DFT results

EAM (force field) predicts that tetragonal Ti2Ag (I4/mmm, no. 139) has a volume of the conventional unit cell of 107.4 Å³ and a number of atoms in the cell of 6.

DFT (r2SCAN) gives K2VTe3O12 (R-3m) a unit cell volume (hexagonal axes) of 760.3 Å³ and a number of atoms in the cell of 54.

MACE-MPA-0 (machine-learned potential) predicts that rhombohedral LuScPCl (R3m, no. 160) (remark: doubtful: it relaxed to a cell whose proportions differ from the given one's by over 8%) has a cell volume V (hexagonal axes) of 253.0 Å³, a number of atoms in the cell of 12 and a volume per atom of 21.08 Å³.

DFT (r2SCAN) gives cubic K2LiAlH6 (Fm-3m, no. 225) a conventional cell volume of 470.1 Å³, a number of atoms in the cell of 40 and a volume per atom of 11.75 Å³.

PET-OMAD-S (machine-learned potential) gives rhombohedral Li2CdZnP2 (R3m, no. 160) a volume of the unit cell (hexagonal axes, 18 atoms) of 302.1 Å³ and a volume per atom of 16.79 Å³.

DFT (r2SCAN) predicts that rhombohedral Li2HfH4 (R-3m, no. 166) has a conventional cell volume (hexagonal axes) of 185.6 Å³ and a number of formula units Z of 3.

PET-OMAD-S (machine-learned potential) predicts that calcite-type magnesium carbonate has a unit-cell volume (hexagonal axes, Z = 6) of 279.2 Å³ and a volume per atom of 9.307 Å³.

DFT (PBE) predicts that tetragonal SrCo9Sn2 (P4/mbm, no. 127) has a unit-cell volume (Z = 2) of 339.6 Å³ and a volume per atom of 14.15 Å³.

DFT (PBEsol) gives trigonal PbNb2CF2 (P-3m1, no. 164) a unit cell volume of 192.8 Å³, a number of formula units Z of 2 and a volume per atom of 16.07 Å³.

optPBE-vdW gives ZrTi4HfN6 (P3m1) a unit-cell volume of 125.8 Å³, a number of atoms in the cell of 12 and a volume per atom of 10.48 Å³.

r2SCAN+rVV10 predicts that tetragonal RbPtGe2Sb (I4mm, no. 107) has a unit cell volume of 233.0 Å³ and a number of formula units Z of 2.

DFT (PBEsol) predicts that Pt2In3Al (I-42d) has a volume of the unit cell of 500.4 Å³ and a number of atoms in the cell of 24.

MACE-MPA-0 (machine-learned potential) gives AgNi4Zn5 (P4/mmm) a unit cell volume (10 atoms) of 128.8 Å³.

DFT (PBE) gives rhombohedral YBiGa2O6 (R3, no. 146) a volume of the conventional unit cell (hexagonal axes) of 363.6 Å³, a number of formula units Z of 3 and a volume per atom of 12.12 Å³.

DFT-LDA predicts that cubic Co3N4 (Fd-3m, no. 227) has a cell volume of 470.1 Å³, a number of formula units Z of 8 and a volume per atom of 8.394 Å³.

DFT (PBEsol) predicts that triclinic ZnCu2Al2Te6 (P1, no. 1) has a unit cell volume (11 atoms) of 304.7 Å³.